First-principles data

With r2SCAN+rVV10, we obtain for NiBa$_{3}$Si (space group #187) a magnetic moment per formula unit of 1.14 μB. With r2SCAN meta-GGA, we obtain for strontium aluminate (space group #7) a magnetic moment per formula unit of 0.00 μB.